DFT results

At the r2SCAN with spin–orbit coupling level, free carriers (electrons) in tetragonal chalcocite (copper(I) sulfide) (remark: The undoped crystal's own electrons and holes change the coefficient by 10 μV/K or more up to 10¹⁸ per cm³ at 900 K, and the second set's often at heavier doping and lower temperature too. Those values hang on the gap, and on giving electrons and holes the same relaxation time. r2SCAN usually makes a gap too narrow) shows a thermopower at 300 K for a doping level of 1e+18 cm⁻³ of -333 μV/K, a thermopower at 300 K for a doping level of 1e+19 cm⁻³ of -152 μV/K and a thermopower at 300 K for a doping level of 1e+20 cm⁻³ of -50 μV/K.